Calculated properties

Task: estimate the r2SCAN+rVV10 result for Ca5Ag2N2 in C2/m.
Answer: unscreened plasma energy of free electrons 2.08 eV, least unscreened plasma energy over polarisations 1.82 eV, lowest plasmon 10.01 eV, sunlight absorbed by an opaque piece 56 %, daylight through a 10 nm film 39 % and width of hyperbolic range 0.00 eV

Q: What does r²SCAN give for In1 Ir1 Y1 in #189?
A: The unscreened plasma energy of free electrons is 3.24 eV, the least unscreened plasma energy over polarisations is 2.63 eV, the lowest plasmon is 13.63 eV, the plasmonic quality −ε1/ε2 at 633 nm is 0.06, the sunlight absorbed by an opaque piece is 42 % and the daylight through a 10 nm film is 30 %.

Task: estimate the r²SCAN result for Hf2ZrSb in Cmcm.
Answer: unscreened plasma energy of free electrons 3.06 eV, least unscreened plasma energy over polarisations 1.61 eV, lowest plasmon 17.31 eV, plasmonic quality −ε1/ε2 at 633 nm 0.06, sunlight absorbed by an opaque piece 45 % and daylight through a 10 nm film 23 %

Task: estimate the r²SCAN result for Mg1 Pt1 Sr1 in #129.
Answer: unscreened plasma energy of free electrons 3.85 eV, least unscreened plasma energy over polarisations 2.79 eV, lowest plasmon 6.78 eV, plasmonic quality −ε1/ε2 at 633 nm 0.89, sunlight absorbed by an opaque piece 40 % and daylight through a 10 nm film 42 %

Task: estimate the r²SCAN result for Ni4 Sn2 Y1 Zn1 in #166.
Answer: unscreened plasma energy of free electrons 4.92 eV, least unscreened plasma energy over polarisations 3.73 eV, lowest plasmon 13.63 eV, plasmonic quality −ε1/ε2 at 633 nm 0.47, sunlight absorbed by an opaque piece 38 % and daylight through a 10 nm film 37 %

Q: What does r²SCAN give for Cu1 Sr1 Zn2 in #160?
A: The unscreened plasma energy of free electrons is 5.94 eV, the least unscreened plasma energy over polarisations is 3.41 eV, the lowest plasmon is 3.12 eV, the width of clear window above plasmon is 0.00 eV, the plasmonic quality −ε1/ε2 at 633 nm is 0.98 and the sunlight absorbed by an opaque piece is 30 %.

Q: What does r²SCAN give for Ga3 Mg3 Rh1 in #12?
A: The unscreened plasma energy of free electrons is 5.12 eV, the least unscreened plasma energy over polarisations is 3.27 eV, the lowest plasmon is 14.11 eV, the plasmonic quality −ε1/ε2 at 633 nm is 0.46, the sunlight absorbed by an opaque piece is 31 % and the daylight through a 10 nm film is 22 %.

Task: estimate the r²SCAN result for Ir1 Y1 Zn1 in #63.
Answer: unscreened plasma energy of free electrons 3.91 eV, least unscreened plasma energy over polarisations 2.95 eV, lowest plasmon 13.19 eV, plasmonic quality −ε1/ε2 at 633 nm 0.07, sunlight absorbed by an opaque piece 43 % and daylight through a 10 nm film 31 %

Q: What does r2SCAN+rVV10 give for Ir1 Pt2 Te6 in #12?
A: The unscreened plasma energy of free electrons is 2.35 eV, the least unscreened plasma energy over polarisations is 1.76 eV, the lowest plasmon is 18.73 eV, the sunlight absorbed by an opaque piece is 54 %, the daylight through a 10 nm film is 28 % and the width of hyperbolic range is 0.00 eV.

Q: What does r²SCAN give for L12 LaPb3 in #221?
A: The unscreened plasma energy of free electrons is 6.57 eV, the lowest plasmon is 12.63 eV, the plasmonic quality −ε1/ε2 at 633 nm is 0.77, the sunlight absorbed by an opaque piece is 27 %, the daylight through a 10 nm film is 21 % and the mean interband ε2 from 800 to 2500 nm is 43.

Q: What does r²SCAN give for Cr1 W1 in #221?
A: The unscreened plasma energy of free electrons is 5.12 eV, the lowest plasmon is 12.37 eV, the sunlight absorbed by an opaque piece is 37 %, the daylight through a 10 nm film is 14 % and the mean interband ε2 from 800 to 2500 nm is 51.

Q: What does r²SCAN give for CuIn2S4 in Fd-3m?
A: The unscreened plasma energy of free electrons is 2.16 eV, the lowest plasmon is 1.43 eV, the width of clear window above plasmon is 1.10 eV, the sunlight absorbed by an opaque piece is 69 %, the daylight through a 10 nm film is 88 % and the mean interband ε2 from 800 to 2500 nm is 4.8.

Task: estimate the r²SCAN result for Ba3 Sn7 Zn2 in #65.
Answer: unscreened plasma energy of free electrons 3.35 eV, least unscreened plasma energy over polarisations 2.31 eV, lowest plasmon 11.36 eV, plasmonic quality −ε1/ε2 at 633 nm 0.35, sunlight absorbed by an opaque piece 36 % and daylight through a 10 nm film 26 %

Q: What does r²SCAN give for Au1 Ca1 Ni1 Si2 in #119?
A: The unscreened plasma energy of free electrons is 5.12 eV, the least unscreened plasma energy over polarisations is 5.02 eV, the lowest plasmon is 15.59 eV, the plasmonic quality −ε1/ε2 at 633 nm is 0.16, the sunlight absorbed by an opaque piece is 42 % and the daylight through a 10 nm film is 42 %.

Q: What does r²SCAN give for Ag1 Au4 Pd4 in #139?
A: The unscreened plasma energy of free electrons is 5.93 eV, the least unscreened plasma energy over polarisations is 5.86 eV, the lowest plasmon is 23.08 eV, the plasmonic quality −ε1/ε2 at 633 nm is 0.47, the sunlight absorbed by an opaque piece is 35 % and the daylight through a 10 nm film is 28 %.

Q: What does r²SCAN give for S1 Sc5 Se4 in #71?
A: The unscreened plasma energy of free electrons is 5.31 eV, the least unscreened plasma energy over polarisations is 4.80 eV, the lowest plasmon is 2.53 eV, the width of clear window above plasmon is 0.00 eV, the plasmonic quality −ε1/ε2 at 633 nm is 1.4 and the sunlight absorbed by an opaque piece is 36 %.

Task: estimate the r²SCAN result for Mg8 Pt1 Si2 in #12.
Answer: unscreened plasma energy of free electrons 3.45 eV, least unscreened plasma energy over polarisations 3.02 eV, lowest plasmon 13.28 eV, sunlight absorbed by an opaque piece 39 %, daylight through a 10 nm film 13 % and width of hyperbolic range 0.00 eV

Task: estimate the r2SCAN+rVV10 result for Ag2 Br6 Sb1 in #58.
Answer: unscreened plasma energy of free electrons 1.09 eV, least unscreened plasma energy over polarisations 0.89 eV, lowest plasmon 16.46 eV, sunlight absorbed by an opaque piece 81 %, daylight through a 10 nm film 82 % and width of hyperbolic range 0.02 eV

Q: What does r²SCAN give for Al2 Au2 Mg1 in #59?
A: The unscreened plasma energy of free electrons is 6.62 eV, the least unscreened plasma energy over polarisations is 4.94 eV, the lowest plasmon is 14.38 eV, the plasmonic quality −ε1/ε2 at 633 nm is 0.33, the sunlight absorbed by an opaque piece is 33 % and the daylight through a 10 nm film is 25 %.

Q: What does r²SCAN give for Fe1 Np1 Rh2 in #123?
A: The unscreened plasma energy of free electrons is 4.62 eV, the least unscreened plasma energy over polarisations is 4.42 eV, the lowest plasmon is 11.91 eV, the sunlight absorbed by an opaque piece is 43 %, the daylight through a 10 nm film is 20 % and the width of hyperbolic range is 0.00 eV.

Q: What does r²SCAN give for Ba1 In1 Sr1 in #107?
A: The unscreened plasma energy of free electrons is 3.20 eV, the least unscreened plasma energy over polarisations is 2.52 eV, the lowest plasmon is 8.65 eV, the plasmonic quality −ε1/ε2 at 633 nm is 0.66, the sunlight absorbed by an opaque piece is 42 % and the daylight through a 10 nm film is 48 %.

Q: What does r²SCAN give for Ag2 Al1 La1 in #194?
A: The unscreened plasma energy of free electrons is 4.30 eV, the least unscreened plasma energy over polarisations is 2.60 eV, the lowest plasmon is 10.47 eV, the plasmonic quality −ε1/ε2 at 633 nm is 0.20, the sunlight absorbed by an opaque piece is 40 % and the daylight through a 10 nm film is 33 %.

Q: What does r²SCAN give for MgZrPd2Cu2Al2 in P-4m2?
A: The unscreened plasma energy of free electrons is 4.55 eV, the lowest plasmon is 14.78 eV, the plasmonic quality −ε1/ε2 at 633 nm is 0.23, the sunlight absorbed by an opaque piece is 42 %, the daylight through a 10 nm film is 35 % and the width of hyperbolic range is 0.00 eV.

Q: What does r²SCAN give for Al1 Au1 Sr1 in #187?
A: The unscreened plasma energy of free electrons is 5.56 eV, the least unscreened plasma energy over polarisations is 4.94 eV, the lowest plasmon is 3.43 eV, the width of clear window above plasmon is 0.00 eV, the plasmonic quality −ε1/ε2 at 633 nm is 1.3 and the sunlight absorbed by an opaque piece is 30 %.